monoclinic HfMoAs4 (Cm) was studied in MACE-MPA-0 (machine-learned potential), where its volume of the conventional unit cell equals 220.0 Å³ and its number of atoms in the cell equals 12.
trigonal V4Ga2CN (P-3m1) was studied in r²SCAN, where its volume of the conventional unit cell (8 atoms) equals 93.12 Å³.
alpha-OsP4 was studied in r²SCAN, where its volume of the conventional unit cell (10 atoms) equals 155.2 Å³ and its volume per atom equals 15.52 Å³.
monoclinic In2GeSnO7 (Cm) was studied in PBE, where its volume of the conventional unit cell equals 319.8 Å³ and its number of atoms in the cell equals 22.
Within r²SCAN, cubic Ag (Im-3m) is found to have a volume of the conventional unit cell (2 atoms) of 34.98 Å³ and a volume per atom of 17.49 Å³.
Sn2SeTe (R-3m) was studied in PBEsol, where its volume of the conventional unit cell (hexagonal axes) equals 351.0 Å³ and its number of formula units Z equals 3.
PtAg2 (Fm-3m) was studied in PW91, where its volume of the conventional unit cell (12 atoms) equals 247.3 Å³.
Within r²SCAN, tetragonal Y2Ga2Ge2N (I4/mmm) is found to have a volume of the conventional unit cell of 263.2 Å³, a number of atoms in the cell of 14 and a volume per atom of 18.80 Å³.
Within r²SCAN, trigonal La8Al2W14O51 (P-3) is found to have a volume of the conventional unit cell of 978.0 Å³, a number of atoms in the cell of 75 and a volume per atom of 13.04 Å³.
Within SevenNet-0 (machine-learned potential), orthorhombic Zn5Ir6Al (Immm) is found to have a volume of the conventional unit cell of 335.2 Å³ and a number of formula units Z of 2.
Within HSE06, trigonal Pb3Hf2TiO9 (P3m1) is found to have a volume of the conventional unit cell (Z = 1) of 205.3 Å³.
cubic NaBaScWO6 (F-43m) was studied in HSE06, where its volume of the conventional unit cell (Z = 4) equals 518.8 Å³.